Computed values

With the study of adsorption in HSE06 (starting from r2SCAN's structures), we obtain for the (100) columbite-type ZnV2O6 surface (slab: large) an E_ads of OH (HSE06) of 1.45 eV.